Task: estimate the r2SCAN+U result for Sc2Ti4O9 (scandium titanium oxide) in No. 9.
Answer: highest phonon frequency 713 cm-1, highest longitudinal phonon frequency at gamma 713 cm-1, mean phonon frequency 367 cm-1, Debye temperature of the mean phonon frequency 704 K, widest phonon gap 0 cm-1 and zero point energy 68.2 meV/atom

Task: estimate the DFT-r2SCAN result for K2UO4 (potassium uranium oxide) in No. 139.
Answer: highest phonon frequency 798 cm-1 and highest longitudinal phonon frequency at gamma 782 cm-1

Q: What does r2SCAN+U give for 6H-A Ba3NiSb2O9?
A: The highest phonon frequency is 761 cm-1, the mean phonon frequency is 301 cm-1, the Debye temperature of the mean phonon frequency is 578 K, the widest phonon gap is 31 cm-1, the zero point energy is 56.1 meV/atom and the isochoric specific heat at 298 K is 0.354 J/(g K).

Task: estimate the DFT-r2SCAN result for BaZr(BO3)2 in R-3c.
Answer: highest phonon frequency 1400 cm-1, highest longitudinal phonon frequency at gamma 1400 cm-1, mean phonon frequency 496 cm-1, Debye temperature of the mean phonon frequency 952 K, widest phonon gap 232 cm-1 and zero point energy 92.3 meV/atom

Task: estimate the DFT-r2SCAN result for β-NaFeO2-type LiInS2.
Answer: highest phonon frequency 410 cm-1, highest longitudinal phonon frequency at gamma 410 cm-1, mean phonon frequency 231 cm-1, Debye temperature of the mean phonon frequency 443 K, widest phonon gap 55 cm-1 and zero point energy 43.0 meV/atom

Q: What does DFT-r2SCAN give for NaAuF4 (sodium gold fluoride) in No. 140?
A: The highest phonon frequency is 631 cm-1, the highest longitudinal phonon frequency at gamma is 626 cm-1, the mean phonon frequency is 258 cm-1, the Debye temperature of the mean phonon frequency is 495 K, the widest phonon gap is 246 cm-1 and the zero point energy is 48.0 meV/atom.

Task: estimate the r2SCAN+rVV10 result for K2NaInAs2 (potassium sodium indium arsenide) in No. 72.
Answer: highest phonon frequency 223 cm-1, highest longitudinal phonon frequency at gamma 223 cm-1, mean phonon frequency 125 cm-1, Debye temperature of the mean phonon frequency 239 K, widest phonon gap 0 cm-1 and zero point energy 23.2 meV/atom

Q: What does DFT-r2SCAN give for NaEuAsS4 in No. 40 (remark: may be too low, without LO-TO splitting)?
A: The highest phonon frequency is 410 cm-1.

Task: estimate the r2SCAN+rVV10 result for C6H4HgN4S2 in No. 15.
Answer: highest phonon frequency 3181 cm-1, mean phonon frequency 854 cm-1, Debye temperature of the mean phonon frequency 1638 K, widest phonon gap 1017 cm-1, zero point energy 158.8 meV/atom and isochoric specific heat at 298 K 0.553 J/(g K)

Q: What does r2SCAN+rVV10 give for WMoSe2S2 in No. 156?
A: The highest phonon frequency is 462 cm-1, the highest longitudinal phonon frequency at gamma is 462 cm-1, the mean phonon frequency is 242 cm-1, the Debye temperature of the mean phonon frequency is 465 K, the widest phonon gap is 0 cm-1 and the zero point energy is 45.0 meV/atom.

Task: estimate the DFT-r2SCAN result for Ag2CrF8 (silver chromium fluoride) in No. 2 (remark: has imaginary modes; may be too low, without LO-TO splitting).
Answer: highest phonon frequency 666 cm-1

Task: estimate the DFT-r2SCAN result for Ag6MnGeS8 in No. 216.
Answer: highest phonon frequency 392 cm-1, mean phonon frequency 170 cm-1, Debye temperature of the mean phonon frequency 327 K, widest phonon gap 81 cm-1, zero point energy 31.7 meV/atom and isochoric specific heat at 298 K 0.359 J/(g K)

Task: estimate the DFT-r2SCAN result for intermetallic Ta5W3 in No. 123.
Answer: highest phonon frequency 191 cm-1, mean phonon frequency 142 cm-1, Debye temperature of the mean phonon frequency 273 K, widest phonon gap 0 cm-1, zero point energy 26.4 meV/atom and isochoric specific heat at 298 K 0.131 J/(g K)

Task: estimate the r2SCAN+rVV10 result for LaGaBi2 in P6/mmm.
Answer: highest phonon frequency 257 cm-1, mean phonon frequency 94 cm-1, Debye temperature of the mean phonon frequency 180 K, widest phonon gap 40 cm-1, zero point energy 17.5 meV/atom and isochoric specific heat at 298 K 0.156 J/(g K)

Q: What does DFT-r2SCAN give for La(CN2)F in No. 11?
A: The highest phonon frequency is 2183 cm-1, the highest longitudinal phonon frequency at gamma is 2183 cm-1, the mean phonon frequency is 478 cm-1, the Debye temperature of the mean phonon frequency is 917 K, the widest phonon gap is 689 cm-1 and the zero point energy is 88.9 meV/atom.

Q: What does DFT-r2SCAN give for intermetallic TiNi2Cu in No. 59?
A: The highest phonon frequency is 293 cm-1, the mean phonon frequency is 198 cm-1, the Debye temperature of the mean phonon frequency is 381 K, the widest phonon gap is 0 cm-1, the zero point energy is 36.9 meV/atom and the isochoric specific heat at 298 K is 0.402 J/(g K).

Q: What does DFT-r2SCAN give for SrAl(PO4)2 in No. 164 (remark: has imaginary modes; may be too low, without LO-TO splitting)?
A: The highest phonon frequency is 1127 cm-1.

Q: What does r2SCAN+rVV10 give for PtGeS4 in C2/m?
A: The highest phonon frequency is 368 cm-1, the mean phonon frequency is 248 cm-1, the Debye temperature of the mean phonon frequency is 475 K, the widest phonon gap is 0 cm-1, the zero point energy is 46.0 meV/atom and the isochoric specific heat at 298 K is 0.332 J/(g K).

Task: estimate the DFT-r2SCAN result for Ti3ZnN (titanium zinc nitride) in No. 63.
Answer: highest phonon frequency 613 cm-1, mean phonon frequency 289 cm-1, Debye temperature of the mean phonon frequency 555 K, widest phonon gap 164 cm-1, zero point energy 53.8 meV/atom and isochoric specific heat at 298 K 0.467 J/(g K)

Task: estimate the r2SCAN+rVV10 result for ZnMnGa4Se8 (zinc manganese gallium selenide) in No. 5.
Answer: highest phonon frequency 273 cm-1, highest longitudinal phonon frequency at gamma 271 cm-1, mean phonon frequency 161 cm-1, Debye temperature of the mean phonon frequency 308 K, widest phonon gap 0 cm-1 and zero point energy 29.9 meV/atom

Q: What does DFT-r2SCAN give for Ba2Zn7F18 (barium zinc fluoride) in No. 2?
A: The highest phonon frequency is 527 cm-1, the highest longitudinal phonon frequency at gamma is 525 cm-1, the mean phonon frequency is 242 cm-1, the Debye temperature of the mean phonon frequency is 464 K, the widest phonon gap is 0 cm-1 and the zero point energy is 45.0 meV/atom.

Q: What does r2SCAN+U+rVV10 give for alpha-CoI2 in P-3m1?
A: The highest phonon frequency is 179 cm-1, the highest longitudinal phonon frequency at gamma is 173 cm-1, the mean phonon frequency is 102 cm-1, the Debye temperature of the mean phonon frequency is 196 K, the widest phonon gap is 0 cm-1 and the zero point energy is 19.0 meV/atom.

Task: estimate the DFT-r2SCAN result for Ca5Cu6O12 (calcium copper oxide) in No. 13 (remark: has imaginary modes; may be too low, without LO-TO splitting).
Answer: highest phonon frequency 667 cm-1

Q: What does r2SCAN+U give for MgTi2O4 (magnesium titanium oxide) in No. 74?
A: The highest phonon frequency is 776 cm-1, the highest longitudinal phonon frequency at gamma is 776 cm-1, the mean phonon frequency is 372 cm-1, the Debye temperature of the mean phonon frequency is 714 K, the widest phonon gap is 0 cm-1 and the zero point energy is 69.2 meV/atom.